Computed values

[r²SCAN+U+rVV10] NiO(OH) (space group Cm), (010) surface: surface energy per unit area = 1.60 J/m2
[SCAN0] tetragonal Na₂MgH₄ (space group I4/mmm, no. 139) (remark: doubtful: the cell isn't fully relaxed): theoretical band-gap energy = 5.63 eV
[r2SCAN] orthorhombic BaSrZr₂O₆ (space group Cmmm, no. 65): absolute value of the nuclear quadrupole coupling constant of strontium = 40.7 MHz, max. NQR freq. (Sr) = 6.73 MHz, principal component of the electric field gradient at the zirconium site = -1.82 ×10²¹ V/m², zirconium electric field gradient (EFG) asymmetry parameter = 0.76, absolute value of the nuclear quadrupole coupling constant of zirconium = 7.76 MHz, max. NQR freq. (Zr) = 2.13 MHz
[r²SCAN+rVV10] monoclinic Rb₂HgPoS (space group P2₁/m, no. 11): ΔH_f = -0.87 eV/atom
[r2SCAN] hexagonal YAgAl (space group P-62m, no. 189): shortest Ag–Al bond length = 2.71 Å, shortest Y–Ag bond length = 3.00 Å
[r²SCAN+rVV10 with HSE06 band edges] AgCl(100) grown on WO₃(001): valence band discontinuity ΔE_v (positive if higher in AgCl) = 1.25 eV, conduction band discontinuity ΔE_c (positive if higher in AgCl) = 1.95 eV
[r2SCAN] orthorhombic K₂Zn₂Be₂Si₃O₁₁ (space group Imma, no. 74): bulk modulus = 109 GPa
[r2SCAN] Ti6GaSb (space group Pm-3): ΔH_f = -0.38 eV/atom